BEEF-vdW run on Al₄Mg₄Cr₃ [Cm, #8] (remark: another spin order may be lower) finished: magnetic moment per formula unit = 10.52 μB
PBE+D3 run on Ti4O7 [P-1] finished: magnetic moment per formula unit = 0.81 μB
DFT-r2SCAN run on MgYO [Cmce, #64] finished: magnetic moment per formula unit = 0.00 μB
DFT-PBEsol run on AlFeMnNb [F4̄3m, #216] finished: magnetic moment per formula unit = 0.95 μB
DFT-r2SCAN run on NbAlEuKO₆ [P1, #1] (remark: the magnetic order is undecided) finished: magnetic moment per formula unit = 6.0 μB
OFR2 run on RhZnF₆ [R3̄, #148] finished: magnetic moment per formula unit = 1.00 μB
DFT-r2SCAN run on ZrTaNi2Si2 [P-62m] finished: magnetic moment per formula unit = 0.00 μB
r2SCAN+rVV10 run on Na2TcCl6 [R-3] finished: magnetic moment per formula unit = 0.00 μB